Calculated properties

At the PET-OMAD-S (machine-learned potential) level, SrNiSO6 (P312) shows a volume of the unit cell (Z = 1) of 101.9 Å³. At the r2SCAN+U level, Cs2CeCuF6 (Fm-3m) shows a volume of the unit cell of 756.4 Å³ and a number of formula units Z of 4. According to DFT-PBEsol, beta-cristobalite SiO2 (I-42d) has a volume of the unit cell (12 atoms) of 181.9 Å³ and a volume per atom of 15.16 Å³. At the rev-vdW-DF2 level, Ba8Bi3C6H6Te3I4F15 (P3) shows a volume of the unit cell of 942.3 Å³ and a number of atoms in the cell of 45. At the r2SCAN+U+rVV10 level, MnO(OH) (P1) shows a volume of the unit cell of 147.4 Å³, a number of formula units Z of 4 and a volume per atom of 9.210 Å³. According to rev-vdW-DF2, NbRu2RhAl2 (P2/m) has a volume of the unit cell of 86.12 Å³, a number of formula units Z of 1 and a volume per atom of 14.35 Å³. At the DFT (LDA) level, wurtzite AlSb (P63mc) shows a volume of the unit cell of 115.2 Å³ and a number of formula units Z of 2. According to DFT (r2SCAN), CaZnGeO4 (I-4) has a volume of the unit cell (14 atoms) of 208.2 Å³.